Computed values

Zn₃SSe₂ (space group Cm), neutral vacant Se site (site 4 of 4), supercell size: 36 atoms, reference: pure elements / PBEsol+D3(BJ) (remark: doubtful: it includes the strain energy of another functional's geometry) / energy of formation 4.40 eV